With r²SCAN+rVV10, we obtain for α-Mg3Bi2 in P-3m1 a cell volume V (Z = 1) of 137.4 Å³.